DFT results

crystal, space group, method, result
Zr3Al, I4/mmm, DFT-r2SCAN, 4d-projected electron count per Zr site in the occupied bands 3.1; DOS-weighted average of E − EF over occupied Zr 4d states -1.56 eV; 3p-projected electron count per Al site in the occupied bands 2.4; DOS-weighted average of E − EF over occupied Al 3p states -2.33 eV
ordered Ba0.1875Sr0.75Ca0.0625, No. 123, DFT-r2SCAN, 5p-projected electron count per Ba site in the occupied bands 6.0; DOS-weighted average of E − EF over occupied Ba 5p states -14.76 eV
Ca2Na2F7, No. 115, DFT-r2SCAN, 2p-projected electron count per F site in the occupied bands 5.7; occupied F 2p band center relative to the valence band maximum -1.34 eV
PrAg2Ge2, I4/mmm, DFT-r2SCAN, 4p-projected electron count per Ge site in the occupied bands 3.1; DOS-weighted average of E − EF over occupied Ge 4p states -3.20 eV
Ga2Ru3Sc, No. 164, DFT-r2SCAN, 3d-projected electron count per Sc site in the occupied bands 1.8; DOS-weighted average of E − EF over occupied Sc 3d states -2.22 eV; 4d-projected electron count per Ru site in the occupied bands 7.4; DOS-weighted average of E − EF over occupied Ru 4d states -1.91 eV; 4s-projected electron count per Ga site in the occupied bands 1.0; DOS-weighted average of E − EF over occupied Ga 4s states -7.08 eV
Cr2CAs, No. 166, DFT-r2SCAN, 4p-projected electron count per As site in the occupied bands 3.6; DOS-weighted average of E − EF over occupied As 4p states -3.71 eV
Pt3IrLa6, No. 14, DFT-r2SCAN, 5d-projected electron count per Pt site in the occupied bands 8.9; DOS-weighted average of E − EF over occupied Pt 5d states -3.58 eV
W2Ru3Ga, P4/mmm, DFT-r2SCAN, 4p-projected electron count per Ga site in the occupied bands 2.2; DOS-weighted average of E − EF over occupied Ga 4p states -4.18 eV
ThPd5Cu2, I4/mmm, DFT-r2SCAN, 6d-projected electron count per Th site in the occupied bands 2.7; DOS-weighted average of E − EF over occupied Th 6d states -3.77 eV; 5f-projected electron count per Th site in the occupied bands 0.7; DOS-weighted average of E − EF over occupied Th 5f states -3.08 eV; 4d-projected electron count per Pd site in the occupied bands 9.3; DOS-weighted average of E − EF over occupied Pd 4d states -3.45 eV
C6H18I6N2Pb, No. 14, r²SCAN+rVV10, 2p-projected electron count per N site in the occupied bands 3.8; occupied N 2p band center relative to the valence band maximum -8.62 eV; 1s-projected electron count per H site in the occupied bands 0.6; occupied H 1s band center relative to the valence band maximum -6.43 eV; 6s-projected electron count per Pb site in the occupied bands 2.0; occupied Pb 6s band center relative to the valence band maximum -6.94 eV
CoFeZrSc, No. 99, DFT-r2SCAN, 3d-projected electron count per Co site in the occupied bands 7.8; DOS-weighted average of E − EF over occupied Co 3d states -2.07 eV
VEuSi2O7, No. 5, r²SCAN+U, 3p-projected electron count per Si site in the occupied bands 0.9; DOS-weighted average of E − EF over occupied Si 3p states -6.09 eV; 2p-projected electron count per O site in the occupied bands 5.1; DOS-weighted average of E − EF over occupied O 2p states -4.47 eV
Cs2KRhC6N6, No. 14, DFT-r2SCAN, 2p-projected electron count per C site in the occupied bands 2.5; occupied C 2p band center relative to the valence band maximum -2.37 eV; 2p-projected electron count per N site in the occupied bands 3.7; occupied N 2p band center relative to the valence band maximum -1.68 eV
In2ZnSr2, No. 12, DFT-r2SCAN, 3d-projected electron count per Zn site in the occupied bands 10; DOS-weighted average of E − EF over occupied Zn 3d states -7.18 eV; 5s-projected electron count per In site in the occupied bands 1.6; DOS-weighted average of E − EF over occupied In 5s states -5.23 eV; 5p-projected electron count per In site in the occupied bands 3.0; DOS-weighted average of E − EF over occupied In 5p states -1.44 eV
Ru5NbY2B2, No. 127, DFT-r2SCAN, 2p-projected electron count per B site in the occupied bands 2.3; DOS-weighted average of E − EF over occupied B 2p states -3.64 eV
Nb5Cr3Se20, No. 6, r²SCAN+rVV10, 3d-projected electron count per Cr site in the occupied bands 4.8; DOS-weighted average of E − EF over occupied Cr 3d states -2.44 eV; 4d-projected electron count per Nb site in the occupied bands 4.0; 4p-projected electron count per Se site in the occupied bands 4.3; DOS-weighted average of E − EF over occupied Se 4p states -3.69 eV